crystal; symmetry; theory; volume [A^3/atom]
Ge₂HgTe₈Zn₃; No. 5; PBEsol; 29.6